First-principles data

- Zn20Ru2Dy in Fd-3m: DFT (r2SCAN) field gradient Vzz (Dy) 0.00 ×10²¹ V/m², field gradient Vzz (Ru) -8.49 ×10²¹ V/m², field gradient's asymmetry (Ru) 0.00, quadrupole coupling size (Ru) 94.4 MHz, highest NQR line (Ru) 28.3 MHz
- Mg9CaBa2 in R-3m: DFT (r2SCAN) field gradient Vzz (Ba) -3.51 ×10²¹ V/m², field gradient's asymmetry (Ba) 0.00, quadrupole coupling size (Ba) 20.0 MHz, highest NQR line (Ba) 10.0 MHz, field gradient Vzz (Ca) 0.70 ×10²¹ V/m², field gradient's asymmetry (Ca) 0.00
- Ga2BiSe4 in P4/nnc: r2SCAN+rVV10 field gradient Vzz (Bi) -83.1 ×10²¹ V/m², field gradient's asymmetry (Bi) 0.00, quadrupole coupling size (Bi) 848 MHz, highest NQR line (Bi) 141 MHz, field gradient Vzz (Se) -12.0 ×10²¹ V/m², field gradient's asymmetry (Se) 0.44
- MgCl2·10H2O in C2/m: r2SCAN+rVV10 field gradient Vzz (Mg) -0.44 ×10²¹ V/m², field gradient's asymmetry (Mg) 0.30, quadrupole coupling size (Mg) 2.11 MHz, highest NQR line (Mg) 0.622 MHz, field gradient Vzz (Cl) -1.76 ×10²¹ V/m², field gradient's asymmetry (Cl) 0.83
- BaPdPtSn2 in P4/nmm: DFT (r2SCAN) field gradient Vzz (Ba) 2.33 ×10²¹ V/m², field gradient's asymmetry (Ba) 0.00, quadrupole coupling size (Ba) 13.3 MHz, highest NQR line (Ba) 6.65 MHz, field gradient Vzz (Pd) 7.55 ×10²¹ V/m², field gradient's asymmetry (Pd) 0.00
- Ga4Cu3Sr2Ge in P-4m2: DFT (r2SCAN) field gradient Vzz (Sr) -2.78 ×10²¹ V/m², field gradient's asymmetry (Sr) 0.93, quadrupole coupling size (Sr) 20.5 MHz, highest NQR line (Sr) 3.16 MHz, field gradient Vzz (Ge) -7.22 ×10²¹ V/m², field gradient's asymmetry (Ge) 0.00
- NpRb2SbTe4 in P2/m: r2SCAN+rVV10 field gradient Vzz (Sb) 3.82 ×10²¹ V/m², field gradient's asymmetry (Sb) 0.79, quadrupole coupling size (Sb) 50.1 MHz, highest NQR line (Sb) 13.7 MHz
- Mg4B6O13 in I-43m: DFT (r2SCAN) field gradient Vzz (Mg) -1.78 ×10²¹ V/m², field gradient's asymmetry (Mg) 0.00, quadrupole coupling size (Mg) 8.58 MHz, highest NQR line (Mg) 2.57 MHz, field gradient Vzz (B) -0.147 ×10²¹ V/m², field gradient's asymmetry (B) 0.00
- CuFr2BrCl6 in I4/mmm: r2SCAN+rVV10 field gradient Vzz (Fr) -0.141 ×10²¹ V/m², field gradient's asymmetry (Fr) 0.00, field gradient Vzz (Cu) -11.1 ×10²¹ V/m², field gradient's asymmetry (Cu) 0.00, quadrupole coupling size (Cu) 59.2 MHz, highest NQR line (Cu) 29.6 MHz
- Ca3Au8Bi in R3m: DFT (r2SCAN) field gradient Vzz (Bi) 3.77 ×10²¹ V/m², field gradient's asymmetry (Bi) 0.00, quadrupole coupling size (Bi) 38.4 MHz, highest NQR line (Bi) 6.41 MHz
- SnU3Rb2S8 in R3m: r2SCAN+rVV10 field gradient Vzz (Sn) -8.82 ×10²¹ V/m², field gradient's asymmetry (Sn) 0.00
- ZnZr2P in Amm2: DFT (r2SCAN) field gradient Vzz (Zn) 3.85 ×10²¹ V/m², field gradient's asymmetry (Zn) 0.90, quadrupole coupling size (Zn) 11.4 MHz, highest NQR line (Zn) 3.05 MHz, field gradient Vzz (P) -1.90 ×10²¹ V/m², field gradient's asymmetry (P) 0.35
- MgErTlBr6 in P-31c: r2SCAN+rVV10 field gradient Vzz (Tl) -2.10 ×10²¹ V/m², field gradient's asymmetry (Tl) 0.00, field gradient Vzz (Mg) -0.114 ×10²¹ V/m², field gradient's asymmetry (Mg) 0.00, quadrupole coupling size (Mg) 0.549 MHz, highest NQR line (Mg) 0.165 MHz
- Cd2HgO3 in Imm2: DFT (r2SCAN) field gradient Vzz (Cd) 0.60 ×10²¹ V/m², field gradient's asymmetry (Cd) 0.56
- Cr2Pd9Zn in P4/mmm: DFT (r2SCAN) field gradient Vzz (Cr) 0.38 ×10²¹ V/m², field gradient's asymmetry (Cr) 0.00, quadrupole coupling size (Cr) 1.38 MHz, highest NQR line (Cr) 0.692 MHz, field gradient Vzz (Zn) 0.16 ×10²¹ V/m², field gradient's asymmetry (Zn) 0.00
- Rh2RuYB in P4/mmm: DFT (r2SCAN) field gradient Vzz (Rh) 5.04 ×10²¹ V/m², field gradient's asymmetry (Rh) 0.73, field gradient Vzz (B) -0.21 ×10²¹ V/m², field gradient's asymmetry (B) 0.00, quadrupole coupling size (B) 0.203 MHz, highest NQR line (B) 0.101 MHz
- CdLi3Na3I8 in R-3m: r2SCAN+rVV10 field gradient Vzz (Na) -0.106 ×10²¹ V/m², field gradient's asymmetry (Na) 0.40, quadrupole coupling size (Na) 0.268 MHz, highest NQR line (Na) 0.137 MHz, field gradient Vzz (Li) 0.00 ×10²¹ V/m², field gradient Vzz (Cd) 0.58 ×10²¹ V/m²
- ZnCuPt2Ba4 in P-6m2: r2SCAN+rVV10 field gradient Vzz (Cu) 7.61 ×10²¹ V/m², field gradient's asymmetry (Cu) 0.00, quadrupole coupling size (Cu) 40.5 MHz, highest NQR line (Cu) 20.2 MHz, field gradient Vzz (Zn) 8.76 ×10²¹ V/m², field gradient's asymmetry (Zn) 0.00
- ScPSe3S in P-1: r2SCAN+rVV10 field gradient Vzz (Sc) 1.51 ×10²¹ V/m², field gradient's asymmetry (Sc) 0.61, quadrupole coupling size (Sc) 8.05 MHz, highest NQR line (Sc) 1.66 MHz, field gradient Vzz (P) -1.23 ×10²¹ V/m², field gradient's asymmetry (P) 0.24
- AuGe2SiP4 in Fmm2: DFT (r2SCAN) field gradient Vzz (Ge) -1.82 ×10²¹ V/m², field gradient's asymmetry (Ge) 0.91, quadrupole coupling size (Ge) 8.65 MHz, highest NQR line (Ge) 1.34 MHz, field gradient Vzz (Si) -0.70 ×10²¹ V/m²
- hexagonal yttrium orthoferrite in P6_3/mmc: r2SCAN+U field gradient Vzz (Y) 11.7 ×10²¹ V/m², field gradient's asymmetry (Y) 0.00, field gradient Vzz (Fe) -10.7 ×10²¹ V/m², field gradient's asymmetry (Fe) 0.24
- SrPt4Sn12 in Im-3: DFT (r2SCAN) field gradient Vzz (Sr) 0.00 ×10²¹ V/m², field gradient Vzz (Sn) 10.0 ×10²¹ V/m², field gradient's asymmetry (Sn) 0.96
- CoMn3P2 in Pmc2_1: DFT (r2SCAN) field gradient Vzz (Co) 2.22 ×10²¹ V/m², field gradient's asymmetry (Co) 0.07, quadrupole coupling size (Co) 22.5 MHz, highest NQR line (Co) 4.82 MHz
- C8H6N4OS in P-1: r2SCAN+rVV10 field gradient Vzz (O) 16.4 ×10²¹ V/m², field gradient's asymmetry (O) 0.21, quadrupole coupling size (O) 10.1 MHz, highest NQR line (O) 3.02 MHz, field gradient Vzz (S) -18.1 ×10²¹ V/m², field gradient's asymmetry (S) 0.23
- BiCm3O7 in Cmcm: DFT (r2SCAN) field gradient Vzz (Bi) 29.6 ×10²¹ V/m², field gradient's asymmetry (Bi) 0.36, quadrupole coupling size (Bi) 302 MHz, highest NQR line (Bi) 49.8 MHz
- Ba3CeHf2O9 in P-3m1: DFT (r2SCAN) field gradient Vzz (Ce) -3.68 ×10²¹ V/m², field gradient's asymmetry (Ce) 0.00, field gradient Vzz (Hf) 1.43 ×10²¹ V/m², field gradient's asymmetry (Hf) 0.00, quadrupole coupling size (Hf) 116 MHz, highest NQR line (Hf) 25.0 MHz
- AlCuPd6 in P4/mmm: DFT (r2SCAN) field gradient Vzz (Cu) 0.07 ×10²¹ V/m², field gradient's asymmetry (Cu) 0.00, quadrupole coupling size (Cu) 0.374 MHz, highest NQR line (Cu) 0.187 MHz, field gradient Vzz (Al) -0.04 ×10²¹ V/m²
- Cr23C6 in Fm-3m: DFT (r2SCAN) field gradient Vzz (C) 0.49 ×10²¹ V/m², field gradient's asymmetry (C) 0.32
- Sn2GeTe3 in Immm: r2SCAN+rVV10 field gradient Vzz (Sn) -1.03 ×10²¹ V/m², field gradient's asymmetry (Sn) 0.03, field gradient Vzz (Ge) 1.88 ×10²¹ V/m², quadrupole coupling size (Ge) 8.91 MHz, highest NQR line (Ge) 1.48 MHz
- Sn3NiCa2 in Cm: DFT (r2SCAN) field gradient Vzz (Ni) 0.50 ×10²¹ V/m², field gradient's asymmetry (Ni) 0.60, quadrupole coupling size (Ni) 1.96 MHz, highest NQR line (Ni) 1.04 MHz
- Ga3CuLa2 in Fmmm: DFT (r2SCAN) field gradient Vzz (Cu) 8.92 ×10²¹ V/m², field gradient's asymmetry (Cu) 0.01, quadrupole coupling size (Cu) 47.5 MHz, highest NQR line (Cu) 23.7 MHz
- Ag4MgCa in C2/m: DFT (r2SCAN) field gradient Vzz (Ca) -0.81 ×10²¹ V/m², field gradient's asymmetry (Ca) 0.07, quadrupole coupling size (Ca) 0.803 MHz, highest NQR line (Ca) 0.172 MHz, field gradient Vzz (Mg) -0.35 ×10²¹ V/m², field gradient's asymmetry (Mg) 0.96